DFT results

BiCrSbO₆ (space group P4₂nm, tetragonal) by r²SCAN+U (remark: without LO-TO splitting) -> top zone-centre optical mode 716 cm⁻¹
W2NiPt8 (space group C2/m) by r2SCAN -> shear modulus G 98.9 GPa, elastic modulus (E) 264 GPa, lateral contraction ratio ν 0.33, mass per unit volume 20 g/cm^3, bulk modulus 264 GPa, universal anisotropy factor AU 0.48
NiVO3 (space group P-1) by r²SCAN+U -> average second-order on-site IFC of Ni atoms 193 N/m, average second-order on-site IFC of V atoms 376 N/m, average second-order on-site IFC of O atoms 220 N/m
La₃Ru₄Ge₄ (space group I4̄3m, cubic) by r2SCAN (remark: metallic, and in good metals electrons carry most of the heat) -> K/μ 2.94, longitudinal sound velocity 4.79 km/s, transverse sound velocity 2.31 km/s, Debye-averaged speed of sound 2.60 km/s, ΘD 283 K, minimum phonon thermal conductivity 0.70 W/m-K
Zr2N2Se (space group P63/mmc), As on Se's site, in the growth that favours it most by r²SCAN with HSE06 band edges -> defect formation energy E^f for a mid-gap Fermi level 0.51 eV
In₄TeS₃ (space group Fmm2, orthorhombic) by PBEsol -> enthalpy of formation -0.4 eV atom⁻¹
RbHfF₅ (space group Cmce, orthorhombic) by r2SCAN -> average QTAIM charge of Rb 0.93 e, average QTAIM charge of Hf 2.93 e, average QTAIM charge of F -0.77 e
Ag₆SnSb (space group Pmm2, orthorhombic) by r2SCAN -> cell volume per atom 19 A^3/atom
MgSb2F12 (space group P-1) by r²SCAN+rVV10 -> 1L electron affinity 5.40 eV, layer thickness d (between outermost atomic centres) 7.28 Å, bulk layer spacing d 8.12 Å, closest atomic contact between neighboring layers 2.81 Å
RbAg₂CeCl₈ (space group P1̄, triclinic) by r²SCAN+rVV10 -> average electron effective mass 3.10 mₑ
Cd₂Zn₃Se₅ (space group I4̄m2, tetragonal), (100) slab, film thickness 8.2 Å by r²SCAN+D3(BJ)-ATM (remark: doubtful: it includes the strain energy of another functional's geometry) -> surface energy 0.5 J/m²
CaCuZn₂ (space group R3m, rhombohedral) by r2SCAN -> ρλ along the worst axis 20.2 ×10⁻¹⁶ Ω m²